We ran r2SCAN on monoclinic Cr2VS4 (#8) and found that its formation energy from the elements is -1.1 eV atom⁻¹.